We ran r2SCAN on MgHgTe2 in Pmn21 and found that its volume of the unit cell (8 atoms) is 276.9 Å³ and its volume per atom is 34.61 Å³. When WTa2Ru5 in Fmm2 is calculated with r2SCAN, the volume of the unit cell is 477.1 Å³, the number of atoms in the cell is 32 and the volume per atom is 14.91 Å³. We ran r2SCAN on Ga4Pd3Ca2Si in P-4m2 and found that its volume of the unit cell (Z = 1) is 185.9 Å³. We ran PBE on tetragonal Ruddlesden-Popper Hf2Sr3O7 and found that its volume of the unit cell (Z = 2) is 358.7 Å³. When SnMnPd2 in Fm-3m is calculated with vdW-DF-cx, the volume of the unit cell (Z = 4) is 254.4 Å³. We ran r2SCAN on Cu3BaO4 in Cmmm and found that its volume of the unit cell (Z = 2) is 239.2 Å³. When calcite (CaCO3) is calculated with SevenNet-l3i5 (machine-learned potential), the volume of the unit cell (hexagonal axes) is 381.3 Å³ and the number of formula units Z is 6. When Ta2RhCu in P4/mmm is calculated with PBEsol, the volume of the unit cell (Z = 1) is 60.00 Å³ and the volume per atom is 15.00 Å³. We ran MACE-MPA-0 (machine-learned potential) on Co3Mn in P4/mmm and found that its volume of the unit cell (4 atoms) is 46.03 Å³. We ran PBE+D3(BJ) on AlGaP2 in P3m1 and found that its volume of the unit cell is 81.96 Å³ and its number of formula units Z is 1. When LiNa5Cl3Br3 in P1 is calculated with PBEsol, the volume of the unit cell (Z = 1) is 361.4 Å³. When Zr4Si5Se in Cmcm is calculated with r2SCAN, the volume of the unit cell (Z = 4) is 707.2 Å³. When chalcopyrite MgSiP2 is calculated with LDA, the volume of the unit cell (Z = 4) is 324.7 Å³. We ran PBEsol on Al3Cu2Ir in Cmmm and found that its volume of the unit cell is 156.8 Å³, its number of atoms in the cell is 12 and its volume per atom is 13.07 Å³. We ran HISS on IrAgCu2 in P4/mmm and found that its volume of the unit cell is 55.25 Å³, its number of atoms in the cell is 4 and its volume per atom is 13.81 Å³. When RuPtBe2 in Fm-3m is calculated with PBEsol, the volume of the unit cell is 172.3 Å³ and the number of atoms in the cell is 16. We ran HSE06 on PtMn3 in Pm-3n (remark: not the ground state) and found that its volume of the unit cell is 133.1 Å³, its number of atoms in the cell is 8 and its volume per atom is 16.63 Å³. When WS2 in Pma2 is calculated with PBE, the volume of the unit cell (18 atoms) is 412.6 Å³. When Ba4Cd2BiAs3 in Cm is calculated with HSE06, the volume of the unit cell (20 atoms) is 692.0 Å³ and the volume per atom is 34.60 Å³. We ran r2SCAN+rVV10 on BeNi2Mn2 in I4/mmm and found that its volume of the unit cell is 325.2 Å³, its number of formula units Z is 6 and its volume per atom is 10.84 Å³. When Sn2CdTe3 in P-3m1 is calculated with PET-OMat-S (machine-learned potential), the volume of the unit cell is 188.7 Å³ and the number of atoms in the cell is 6. When rock-salt TiC in Fm-3m is calculated with PBE, the volume of the unit cell (Z = 4) is 81.47 Å³. When Y13Tm3O24 in P1 is calculated with r2SCAN, the volume of the unit cell is 590.0 Å³ and the number of formula units Z is 1. We ran SG4 on GaK2F5 in P4/mmm and found that its volume of the unit cell (Z = 1) is 139.7 Å³ and its volume per atom is 17.46 Å³. When Pd3Rb2Se4 in Fddd is calculated with PBEsol, the volume of the unit cell (72 atoms) is 1896 Å³ and the volume per atom is 26.34 Å³. When CeBaO2F2 in R3m is calculated with PET-OMat-S (machine-learned potential), the volume of the unit cell (hexagonal axes, 18 atoms) is 304.7 Å³. When BiPu4Sb3 in Pm-3m is calculated with LDA, the volume of the unit cell is 230.0 Å³ and the number of formula units Z is 1. When InCl in Fm-3m is calculated with optB86b-vdW, the volume of the unit cell is 255.8 Å³, the number of atoms in the cell is 8 and the volume per atom is 31.97 Å³. When Cu2HfRuS5 in P21/c is calculated with r2SCAN+rVV10, the volume of the unit cell (Z = 4) is 641.2 Å³. When AgW4N6 in Pmm2 is calculated with r2SCAN, the volume of the unit cell is 135.4 Å³ and the number of formula units Z is 1. When Ag2BaS2 in P-3m1 is calculated with PBEsol, the volume of the unit cell (Z = 1) is 114.1 Å³ and the volume per atom is 22.82 Å³. When Ru2LaAs2 in I4/mmm is calculated with r2SCAN, the volume of the unit cell (Z = 2) is 190.9 Å³ and the volume per atom is 19.09 Å³.